PET-OMat-S (machine-learned potential) run on Mn₃PtN in R3̄m, rhombohedral finished: cell volume V (hexagonal axes, Z = 3) = 189.2 Å³
r²SCAN run on Sc₂Fe₂Si₂C in C2/m, monoclinic finished: cell volume V (Z = 2) = 190.1 Å³
MS1 run on Sc2Te2Se in Cc finished: unit cell volume = 578.0 Å³, number of atoms in the cell = 20, volume per atom = 28.90 Å³
SevenNet-0 (machine-learned potential) run on TiW₇ in P2/m, monoclinic finished: cell volume (Z = 1) = 129.7 Å³, volume per atom = 16.22 Å³
rev-vdW-DF2 run on Cs2Pt3Se4 in Fmmm finished: volume of the unit cell (36 atoms) = 1066 Å³, volume per atom = 29.61 Å³
PET-MAD-S 1.6 (machine-learned potential) run on HfSi₄C₅ in Cm, monoclinic finished: unit cell volume (20 atoms) = 226.3 Å³
DFT-LDA run on Pd₃Ge in Pm3̄m, cubic finished: cell volume V (4 atoms) = 56.72 Å³
GGA-PBE run on LaPtSb in P63mc finished: conventional cell volume (Z = 2) = 167.4 Å³
r2SCAN+rVV10 run on PbCu₂Se₂ in Pnma, orthorhombic finished: unit cell volume = 401.8 Å³, number of atoms in the cell = 20
BLYP+D3(BJ) run on ordered GaSe₀.₇₅S₀.₂₅ in R3m, rhombohedral finished: cell volume (hexagonal axes, 24 atoms) = 571.7 Å³
PET-OMat-S (machine-learned potential) run on In₂Ga₂Al₂PN₅ in C2, monoclinic finished: conventional cell volume = 672.0 Å³, number of formula units Z = 4
r2SCAN+rVV10 run on Sr₂Be₂Al₂O₇ in R3̄m, rhombohedral finished: cell volume (hexagonal axes, Z = 3) = 575.2 Å³